Calculated properties

formula	space group	method	conventional cell volume [Å³]	number of formula units Z
LaZn2AlGe	Imm2	PET-MAD-S 1.6 (machine-learned potential)	194.9	2